Calculated properties

[rVV10] Zr2SnPt3Se6Te6 (Cm): volume of the unit cell = 952.6 Å³, number of formula units Z = 2
[DFT-PBE] ordered Co2Si0.5Ge0.5 (P-6m2, #187): unit cell volume = 66.73 Å³, number of atoms in the cell = 6
[MACE-MPA-0 (machine-learned potential)] FePtNi (Imm2): unit cell volume = 78.48 Å³, number of atoms in the cell = 6
[DFT-PBE] wurtzite CGe: volume of the conventional unit cell (4 atoms) = 48.84 Å³
[DFT-PBE] Al4AsPSb2 (Fmm2): cell volume V = 1657 Å³, number of formula units Z = 8, volume per atom = 25.89 Å³
[DFT-PBEsol] BaNbO6SrTi (F-43m, #216): unit-cell volume = 510.1 Å³, number of atoms in the cell = 40
[DFT-r2SCAN] AuS2V (R-3m, #166): cell volume (hexagonal axes) = 227.2 Å³, number of atoms in the cell = 12, volume per atom = 18.93 Å³
[SevenNet-l3i5 (machine-learned potential)] AlO6Rb6Sc (Cm, #8): unit cell volume (28 atoms) = 603.6 Å³
[DFT-r2SCAN] MgS2SeTeZn3 (Pm, #6): cell volume = 186.1 Å³, number of atoms in the cell = 8, volume per atom = 23.26 Å³
[DFT-r2SCAN] Ba2GaO3ScSn (P4/nmm, #129): unit cell volume = 318.4 Å³, number of formula units Z = 2
[DFT-r2SCAN] Ti2ON (P4/mmm): unit cell volume = 38.20 Å³, number of formula units Z = 1, volume per atom = 9.550 Å³
[DFT-r2SCAN] Pd7Sr (P6_3/mmc, #194): conventional cell volume (16 atoms) = 263.4 Å³, volume per atom = 16.46 Å³
[r2SCAN+rVV10] As4BiHg4K8Sb3Sr4 (Pm, #6): volume of the conventional unit cell = 738.2 Å³, number of atoms in the cell = 24, volume per atom = 30.76 Å³
[r2SCAN+rVV10] CsS2TeTl (Cc, #9): cell volume V = 637.2 Å³, number of atoms in the cell = 20
[r2SCAN+rVV10] Mn2Ti3 (I4/mmm, #139): conventional cell volume = 141.2 Å³, number of formula units Z = 2
[DFT-r2SCAN] CHf6Mg2N7 (Fm-3m, #225): unit-cell volume (64 atoms) = 730.9 Å³
[PET-MAD-S 1.6 (machine-learned potential)] N2NbZr (R-3m, #166): unit cell volume (hexagonal axes) = 137.8 Å³, number of formula units Z = 3
[vdW-DF-C09] AgAuBaF6 (C2, #5): conventional cell volume = 297.1 Å³, number of formula units Z = 2
[SevenNet-l3i5 (machine-learned potential)] AsSbSc2 (Fd-3m, #227): cell volume = 1469 Å³, number of formula units Z = 16
[DFT-r2SCAN] C12Y (Fm-3m, #225): unit-cell volume (Z = 4) = 375.1 Å³
[DFT-r2SCAN] C4MoNbTi2 (P2/m, #10): unit cell volume = 83.67 Å³, number of atoms in the cell = 8, volume per atom = 10.46 Å³
[DFT-PBEsol] Tl2HgSnTe4 (I-42m): volume of the conventional unit cell (16 atoms) = 497.8 Å³
[r2SCAN+rVV10] Ga2GeSe2 (P3m1, #156): unit cell volume (10 atoms) = 242.7 Å³
[r2SCAN+rVV10] Cl6Fr2Ru (Fm-3m, #225): unit-cell volume (36 atoms) = 1086 Å³